cadmium thiogallate (Ga2CdS4), Zn incorporated on the Ga sublattice (ZnGa)
functional: r²SCAN+rVV10, against HSE06's band edges
dopant acceptor ionization energy EA − EV: 0.81 eV
ionisation energy of the defect's deepest level with respect to the closer band edge: 0.81 eV